DFT results

We ran HSE06 + SOC on VN [I41md] and found that its intrinsic electron or hole concentration at 300 K is 2.6e+16 cm⁻³, its intrinsic electron or hole concentration at 600 K is 2.4e+18 cm⁻³ and its intrinsic electron or hole concentration at 900 K is 1.6e+19 cm⁻³.
We ran r2SCAN + SOC on K2CuP [Cmcm] (remark: The undoped crystal's own electrons and holes change the coefficient by 10 μV/K or more up to 10¹⁸ per cm³ at 900 K, and the second set's often at heavier doping and lower temperature too. Those values hang on the gap, and on giving electrons and holes the same relaxation time. r2SCAN usually makes a gap too narrow. HSE06 gives these bands a gap of 1.88 eV) and found that its intrinsic electron or hole concentration at 900 K is 5.3e+16 cm⁻³.